{"formula": "Au2SeS", "sg": "Cm, monoclinic", "case": "hole transport", "xc": "HSE06 + SOC", "Seebeck coefficient at 300 K (doping 1e+18 per cm³) [μV/K]": 484, "Seebeck coefficient at 300 K (doping 1e+19 per cm³) [μV/K]": 292, "Seebeck coefficient at 300 K (doping 1e+20 per cm³) [μV/K]": 133, "Seebeck coefficient at 300 K (doping 1e+21 per cm³) [μV/K]": 39}
{"formula": "HoScO3", "sg": "Pnma", "case": "holes", "xc": "HSE", "Seebeck coefficient at 300 K (doping 1e+18 per cm³) [μV/K]": 576, "Seebeck coefficient at 300 K (doping 1e+19 per cm³) [μV/K]": 380, "Seebeck coefficient at 300 K (doping 1e+20 per cm³) [μV/K]": 196, "Seebeck coefficient at 300 K (doping 1e+21 per cm³) [μV/K]": 79}
{"formula": "chalcopyrite BeSnAs2", "sg": "I-42d", "case": "holes", "xc": "r2SCAN + SOC", "remark": "The undoped crystal's own electrons and holes change the coefficient by 10 μV/K or more up to 10¹⁸ per cm³ at 900 K, and the second set's often at heavier doping and lower temperature too. Those values hang on the gap, and on giving electrons and holes the same relaxation time. r2SCAN usually makes a gap too narrow. HSE06 gives these bands a gap of 1.22 eV", "Seebeck coefficient at 300 K (doping 1e+18 per cm³) [μV/K]": 392, "Seebeck coefficient at 300 K (doping 1e+19 per cm³) [μV/K]": 222, "Seebeck coefficient at 300 K (doping 1e+20 per cm³) [μV/K]": 96, "Seebeck coefficient at 300 K (doping 1e+21 per cm³) [μV/K]": 37}
{"formula": "TaGaBa2O6", "sg": "Fm-3m, cubic", "case": "hole transport", "xc": "r2SCAN + SOC", "Seebeck coefficient at 300 K (doping 1e+18 per cm³) [μV/K]": 745, "Seebeck coefficient at 300 K (doping 1e+19 per cm³) [μV/K]": 547, "Seebeck coefficient at 300 K (doping 1e+20 per cm³) [μV/K]": 351, "Seebeck coefficient at 300 K (doping 1e+21 per cm³) [μV/K]": 165}
{"formula": "Ag3VS4", "sg": "Pmn21", "case": "holes", "xc": "r2SCAN + SOC", "remark": "The undoped crystal's own electrons and holes change the coefficient by 10 μV/K or more up to 10¹⁸ per cm³ at 600 K and up to 10¹⁹ at 900 K, and the second set's often at heavier doping and lower temperature too. Those values hang on the gap, and on giving electrons and holes the same relaxation time. r2SCAN usually makes a gap too narrow. HSE06 gives these bands a gap of 1.38 eV", "Seebeck coefficient at 300 K (doping 1e+18 per cm³) [μV/K]": 497, "Seebeck coefficient at 300 K (doping 1e+19 per cm³) [μV/K]": 304, "Seebeck coefficient at 300 K (doping 1e+20 per cm³) [μV/K]": 143, "Seebeck coefficient at 300 K (doping 1e+21 per cm³) [μV/K]": 31}
{"formula": "Bi2Sb2S3", "sg": "R-3m", "case": "electrons", "xc": "HSE06 + SOC", "Seebeck coefficient at 300 K (doping 1e+18 per cm³) [μV/K]": -353, "Seebeck coefficient at 300 K (doping 1e+19 per cm³) [μV/K]": -203, "Seebeck coefficient at 300 K (doping 1e+20 per cm³) [μV/K]": -92, "Seebeck coefficient at 300 K (doping 1e+21 per cm³) [μV/K]": -43}
{"formula": "C12H12Br2CdN2O2", "sg": "P-1, triclinic", "case": "mobile electrons", "xc": "r2SCAN + SOC", "Seebeck coefficient at 300 K (doping 1e+18 per cm³) [μV/K]": -613, "Seebeck coefficient at 300 K (doping 1e+19 per cm³) [μV/K]": -416, "Seebeck coefficient at 300 K (doping 1e+20 per cm³) [μV/K]": -225, "Seebeck coefficient at 300 K (doping 1e+21 per cm³) [μV/K]": -57}
{"formula": "3R-MoSe2", "case": "hole transport", "xc": "r2SCAN + SOC", "remark": "The undoped crystal's own electrons and holes change the coefficient by 10 μV/K or more up to 10¹⁸ per cm³ at 900 K, and the second set's often at heavier doping and lower temperature too. Those values hang on the gap, and on giving electrons and holes the same relaxation time. r2SCAN usually makes a gap too narrow. HSE06 gives these bands a gap of 1.37 eV", "Seebeck coefficient at 300 K (doping 1e+18 per cm³) [μV/K]": 484, "Seebeck coefficient at 300 K (doping 1e+19 per cm³) [μV/K]": 288, "Seebeck coefficient at 300 K (doping 1e+20 per cm³) [μV/K]": 116, "Seebeck coefficient at 300 K (doping 1e+21 per cm³) [μV/K]": 44}
{"formula": "Ba2Se3S", "sg": "P1", "case": "holes", "xc": "HSE06 + SOC", "Seebeck coefficient at 300 K (doping 1e+18 per cm³) [μV/K]": 578, "Seebeck coefficient at 300 K (doping 1e+19 per cm³) [μV/K]": 381, "Seebeck coefficient at 300 K (doping 1e+20 per cm³) [μV/K]": 190, "Seebeck coefficient at 300 K (doping 1e+21 per cm³) [μV/K]": 41}
{"formula": "YAlS3", "sg": "Pnma", "case": "holes", "xc": "r2SCAN + SOC", "Seebeck coefficient at 300 K (doping 1e+18 per cm³) [μV/K]": 486, "Seebeck coefficient at 300 K (doping 1e+19 per cm³) [μV/K]": 293, "Seebeck coefficient at 300 K (doping 1e+20 per cm³) [μV/K]": 136, "Seebeck coefficient at 300 K (doping 1e+21 per cm³) [μV/K]": 51}
{"formula": "BaCaAs2O7", "sg": "P-1", "case": "holes", "xc": "r2SCAN + SOC", "remark": "The holes are so heavy that they may hop rather than move in bands, which the calculation assumes", "Seebeck coefficient at 300 K (doping 1e+18 per cm³) [μV/K]": 748, "Seebeck coefficient at 300 K (doping 1e+19 per cm³) [μV/K]": 550, "Seebeck coefficient at 300 K (doping 1e+20 per cm³) [μV/K]": 352, "Seebeck coefficient at 300 K (doping 1e+21 per cm³) [μV/K]": 158}
{"formula": "ErKO2", "sg": "R-3m, rhombohedral", "case": "hole transport", "xc": "r2SCAN + SOC", "Seebeck coefficient at 300 K (doping 1e+18 per cm³) [μV/K]": 632, "Seebeck coefficient at 300 K (doping 1e+19 per cm³) [μV/K]": 437, "Seebeck coefficient at 300 K (doping 1e+20 per cm³) [μV/K]": 262, "Seebeck coefficient at 300 K (doping 1e+21 per cm³) [μV/K]": 156}
{"formula": "Sr3In(BO3)3", "sg": "R-3", "case": "electrons", "xc": "r2SCAN + SOC", "Seebeck coefficient at 300 K (doping 1e+18 per cm³) [μV/K]": -428, "Seebeck coefficient at 300 K (doping 1e+19 per cm³) [μV/K]": -235, "Seebeck coefficient at 300 K (doping 1e+20 per cm³) [μV/K]": -81, "Seebeck coefficient at 300 K (doping 1e+21 per cm³) [μV/K]": -17}
{"formula": "In4IrBa", "sg": "Pmma, orthorhombic", "case": "mobile electrons", "xc": "r2SCAN + SOC", "remark": "The undoped crystal's own electrons and holes change the coefficient by 10 μV/K or more up to 10²¹ per cm³ at 300 K, up to 10²¹ at 600 K and up to 10²¹ at 900 K, and the second set's often at heavier doping and lower temperature too. Those values, of which some even have their sign reversed, hang on the overlap, and on giving electrons and holes the same relaxation time. HSE06 gives these bands no gap", "Seebeck coefficient at 300 K (doping 1e+18 per cm³) [μV/K]": 7, "Seebeck coefficient at 300 K (doping 1e+19 per cm³) [μV/K]": 7, "Seebeck coefficient at 300 K (doping 1e+20 per cm³) [μV/K]": 8, "Seebeck coefficient at 300 K (doping 1e+21 per cm³) [μV/K]": 9}
{"formula": "BaTiF6", "sg": "R-3m", "case": "electrons", "xc": "HSE06 + SOC", "remark": "The electrons are so heavy that they may hop rather than move in bands, which the calculation assumes", "Seebeck coefficient at 300 K (doping 1e+18 per cm³) [μV/K]": -776, "Seebeck coefficient at 300 K (doping 1e+19 per cm³) [μV/K]": -578, "Seebeck coefficient at 300 K (doping 1e+20 per cm³) [μV/K]": -380, "Seebeck coefficient at 300 K (doping 1e+21 per cm³) [μV/K]": -185}
{"formula": "SrSb2O4", "sg": "C2/m", "case": "electrons", "xc": "r2SCAN + SOC", "Seebeck coefficient at 300 K (doping 1e+18 per cm³) [μV/K]": -613, "Seebeck coefficient at 300 K (doping 1e+19 per cm³) [μV/K]": -416, "Seebeck coefficient at 300 K (doping 1e+20 per cm³) [μV/K]": -235, "Seebeck coefficient at 300 K (doping 1e+21 per cm³) [μV/K]": -106}
{"formula": "NbInO3", "sg": "R-3, rhombohedral", "case": "hole transport", "xc": "r2SCAN + SOC", "remark": "The undoped crystal's own electrons and holes change the coefficient by 10 μV/K or more up to 10¹⁸ per cm³ at 900 K, and the second set's often at heavier doping and lower temperature too. Those values hang on the gap, and on giving electrons and holes the same relaxation time. r2SCAN usually makes a gap too narrow. HSE06 gives these bands a gap of 1.53 eV", "Seebeck coefficient at 300 K (doping 1e+18 per cm³) [μV/K]": 421, "Seebeck coefficient at 300 K (doping 1e+19 per cm³) [μV/K]": 229, "Seebeck coefficient at 300 K (doping 1e+20 per cm³) [μV/K]": 79, "Seebeck coefficient at 300 K (doping 1e+21 per cm³) [μV/K]": 19}
{"formula": "Zn(HSeO3)2·2H2O", "sg": "P21/c", "case": "electrons", "xc": "r2SCAN + SOC", "Seebeck coefficient at 300 K (doping 1e+18 per cm³) [μV/K]": -621, "Seebeck coefficient at 300 K (doping 1e+19 per cm³) [μV/K]": -424, "Seebeck coefficient at 300 K (doping 1e+20 per cm³) [μV/K]": -233, "Seebeck coefficient at 300 K (doping 1e+21 per cm³) [μV/K]": -90}
{"formula": "BiAuNa2", "sg": "Cmcm, orthorhombic", "case": "mobile electrons", "xc": "HSE06 + SOC", "Seebeck coefficient at 300 K (doping 1e+18 per cm³) [μV/K]": -422, "Seebeck coefficient at 300 K (doping 1e+19 per cm³) [μV/K]": -228, "Seebeck coefficient at 300 K (doping 1e+20 per cm³) [μV/K]": -72, "Seebeck coefficient at 300 K (doping 1e+21 per cm³) [μV/K]": -29}
{"formula": "C2H10Li2N2O8S2", "sg": "C2/c", "case": "holes", "xc": "r2SCAN + SOC", "remark": "The holes are so heavy that they may hop rather than move in bands, which the calculation assumes", "Seebeck coefficient at 300 K (doping 1e+18 per cm³) [μV/K]": 832, "Seebeck coefficient at 300 K (doping 1e+19 per cm³) [μV/K]": 634, "Seebeck coefficient at 300 K (doping 1e+20 per cm³) [μV/K]": 436, "Seebeck coefficient at 300 K (doping 1e+21 per cm³) [μV/K]": 240}
{"formula": "W3Se2S4", "sg": "P3m1, trigonal", "case": "hole transport", "xc": "r2SCAN + SOC", "remark": "The undoped crystal's own electrons and holes change the coefficient by 10 μV/K or more up to 10¹⁹ per cm³ at 900 K, and the second set's often at heavier doping and lower temperature too. Those values hang on the gap, and on giving electrons and holes the same relaxation time. r2SCAN usually makes a gap too narrow. HSE06 gives these bands a gap of 1.06 eV", "Seebeck coefficient at 300 K (doping 1e+18 per cm³) [μV/K]": 440, "Seebeck coefficient at 300 K (doping 1e+19 per cm³) [μV/K]": 242, "Seebeck coefficient at 300 K (doping 1e+20 per cm³) [μV/K]": 67, "Seebeck coefficient at 300 K (doping 1e+21 per cm³) [μV/K]": 32}
{"formula": "SnBi2CaO6", "sg": "R3, rhombohedral", "case": "hole transport", "xc": "HSE06 + SOC", "remark": "The holes are so heavy that they may hop rather than move in bands, which the calculation assumes", "Seebeck coefficient at 300 K (doping 1e+18 per cm³) [μV/K]": 789, "Seebeck coefficient at 300 K (doping 1e+19 per cm³) [μV/K]": 590, "Seebeck coefficient at 300 K (doping 1e+20 per cm³) [μV/K]": 392, "Seebeck coefficient at 300 K (doping 1e+21 per cm³) [μV/K]": 190}
{"formula": "antifluorite Rb2Te", "case": "hole transport", "xc": "HSE06 + SOC", "remark": "The holes are so heavy that they may hop rather than move in bands, which the calculation assumes", "Seebeck coefficient at 300 K (doping 1e+18 per cm³) [μV/K]": 723, "Seebeck coefficient at 300 K (doping 1e+19 per cm³) [μV/K]": 525, "Seebeck coefficient at 300 K (doping 1e+20 per cm³) [μV/K]": 328, "Seebeck coefficient at 300 K (doping 1e+21 per cm³) [μV/K]": 144}
{"formula": "CaGeF6", "sg": "Fm-3m", "case": "holes", "xc": "r2SCAN + SOC", "remark": "The holes are so heavy that they may hop rather than move in bands, which the calculation assumes", "Seebeck coefficient at 300 K (doping 1e+18 per cm³) [μV/K]": 840, "Seebeck coefficient at 300 K (doping 1e+19 per cm³) [μV/K]": 642, "Seebeck coefficient at 300 K (doping 1e+20 per cm³) [μV/K]": 444, "Seebeck coefficient at 300 K (doping 1e+21 per cm³) [μV/K]": 245}